First-principles data

[PET-OMAD-S (machine-learned potential)] Cd2Si (space group Fm-3m): volume = 21 Å³ per atom
[r2SCAN+U] CeZr₂F₁₁ (space group Ibam): onset of opposite-spin states below the top of the valence band = 4.18 eV, spin splitting between the conduction band edges = 0.50 eV